First-principles data

According to r2SCAN with HSE06 band edges, Al_Zr in orthorhombic N₄Zr₃ (site 4c at 0.07 0.25 0.12, in equilibrium with the phases into which the crystal would decompose) has a formation energy (EF = Eg/2) of 2.18 eV. At the r2SCAN level, orthorhombic CuTeY₄ (Pnma) shows a number of 5p electrons per tellurium atom in filled states of 4.4 and a tellurium 5p band centre (filled states only, Fermi level at zero) of -4.47 eV. At the r2SCAN+rVV10 level, (H3O)CdCl3 (Pnma) shows a second-order elastic constant C44 of 7.0 GPa, a second-order elastic constant C55 of 3.9 GPa and a second-order elastic constant C66 of 11.6 GPa. According to r2SCAN, a (100) slab of monoclinic Fe₃Pd₄ (C2/m) (outermost layer Fe, subsurface Pd) has a perpendicular relaxation of the outermost iron atoms away from the slab's central plane of -0.35 angstrom. According to r2SCAN+SOC, positive charge carriers (holes) in monoclinic Ba₂Cu₂HfS₅ (C2/m) (remark: The undoped crystal's own electrons and holes change the coefficient by 10 μV/K or more up to 10¹⁹ per cm³ at 600 K and up to 10²⁰ at 900 K, and the second set's often at heavier doping and lower temperature too. Those values, of which some even have their sign reversed, hang on the gap, and on giving electrons and holes the same relaxation time. r2SCAN usually makes a gap too narrow. HSE06 gives these bands a gap of 1.07 eV) has an absolute Seebeck coefficient S(T = 900 K) at doping level N = 1e+18 cm⁻³ of -96 μV/K, an absolute Seebeck coefficient S(T = 900 K) at doping level N = 1e+19 cm⁻³ of 52 μV/K, an absolute Seebeck coefficient S(T = 900 K) at doping level N = 1e+20 cm⁻³ of 276 μV/K and an absolute Seebeck coefficient S(T = 900 K) at doping level N = 1e+21 cm⁻³ of 142 μV/K. According to r2SCAN, a (100) slab of monoclinic GaPt₂Zr₂ (C2/c) (8.8 Å film) has a work function of 3.9 eV. At the HSE06 level, tetragonal Rh₃Sc₂Y (P4/mmm) (remark: doubtful) shows a density of electronic states g(E) within roughly 0.2 eV on either side of the Fermi level of 0.196 states/eV per atom. According to HSE06, cubic Cu₂GaZr (Fm3̄m) (-1.5% uniaxial strain along [111]) has a V/N of 15 Å3/atom. According to r2SCAN+SOC, CB electrons in orthorhombic Rb₂Se₂Te (Cmc2₁) (remark: The undoped crystal's own electrons and holes change the coefficient by 10 μV/K or more up to 10¹⁸ per cm³ at 900 K, and the second set's often at heavier doping and lower temperature too. Those values hang on the gap, and on giving electrons and holes the same relaxation time. r2SCAN usually makes a gap too narrow. HSE06 gives these bands a gap of 1.41 eV) has a maximum S²σ/τ at 300 K of 9.9 ×10¹⁰ W/(m K² s), a maximum S²σ/τ at 600 K of 20 ×10¹⁰ W/(m K² s) and a maximum S²σ/τ at 900 K of 30 ×10¹⁰ W/(m K² s). At the r2SCAN level, cubic InMgPt (F4̄3m) (remark: metallic, and in good metals electrons carry most of the heat) shows an electronic contribution to the thermal conductivity at 300 K (Wiedemann–Franz law) of 110 W/m·K, a B/G ratio of 3.80, a vl of 3.78 km s⁻¹, a sound velocity vT (shear mode) of 1.67 km s⁻¹, an average speed of sound of 1.88 km s⁻¹, a Debye temperature (ΘD) of 203 K and a κL,min of 0.52 W/m·K. At the r2SCAN+rVV10 level, cubic As₃K₆NbO (P2₁3) shows a formation enthalpy of -1.0 eV per atom. According to r2SCAN, rhombohedral Al₃CoZr₂ (R3̄m) has an ε2^inter(3 eV) of 14 and an ε2^inter(5 eV) of 10. At the r2SCAN level, orthorhombic Ni₃S₈Ta₂ (Pbam) shows an energy offset between the first and second valence bands of 0.00 eV. According to r2SCAN+rVV10, I4/mmm ZrAl3(101) on Ia-3d Y3Al5O12(110) has a minimum atom–atom distance between film and substrate of 1.73 angstrom. According to r2SCAN+rVV10, monoclinic BeCl₄InRb (P2₁/m) has a shortest Be–Cl bond length of 2.01 angstrom, a shortest In–Cl bond length of 3.06 angstrom and a shortest Rb–Cl bond length of 3.21 angstrom. At the r2SCAN with HSE06 band edges level, N_S in tetragonal CuGaS₄Zn₂ (I4̄2m) (in the growth that favours it most) (remark: further charges may be stable) shows a formation energy (EF = Eg/2) of 1.81 eV. According to r2SCAN+U shifted to the HSE06 gap, orthorhombic Fe₂O₇Zn₃ (Cmc2₁) has a refractive index n (λ → ∞) of 2.99, a clamped-ion dielectric permittivity ε(∞) of 8.91, a n at 589 nm of 3.88, a birefringence Δn at long wavelengths of 0.366, a Δn at 589 nm of 0.715 and a direct absorption edge (α = 1 μm⁻¹) of 1.62 eV. At the r2SCAN+rVV10 level, triclinic Cl₂Re₃Se₄Tl (P1̄) (at 300 K) shows a phonon thermal conductivity (κph) of 0.59 W/m·K, a κL (isotopically pure) of 0.60 W/m·K, a lattice thermal conductivity at a grain size of 100 nm of 0.48 W/m·K, a phonon thermal diffusivity Dph of 0.36 mm²/s, an isochoric heat capacity Cv of 1.64 MJ/(m³ K) and a heat-capacity-weighted relative anharmonic linewidth (% of phonon frequency) of 2.1. According to r2SCAN+rVV10 with HSE06 band edges, the Pnma CaZrO₃(010)/C2/m Al₂O₃(100) heterojunction has a valence band step from the substrate to the film of -0.17 eV and a conduction band step from the substrate to the film of -1.17 eV. According to vdW-DF2, Wᵢ⁰ in monoclinic AgBiO₈W₂ (C2/m) (24-atom cell, from the pure elements) (remark: doubtful: it includes the strain energy of another functional's geometry) has an E_form of 3.8 eV. At the r2SCAN level, a (101̄1) slab of rhombohedral AlCa₄Ga₂ (R3̄m) (8.7 Å film) shows a mean nearest-neighbour distance of 3.034 angstrom, a height difference between the highest and lowest nuclei in the film of 7.811 angstrom and a shortest interatomic contact of 2.958 angstrom. According to PET-OMAD-S (machine-learned potential), tetragonal Ba₂Cl₂MgS₂ (I4/mmm) has a V/N of 27 Å3/atom. At the r2SCAN level, Sc2PdGa (Pmma) shows a magnitude of CQ(Ga) of 12.6 MHz and a frequency of the uppermost Ga NQR line of 6.40 MHz. According to HSE06+SOC, tetragonal AsB₂P (I4̄2d) has a thermopower of the undoped material at 900 K assuming DOS-proportional scattering of 38 μV/K.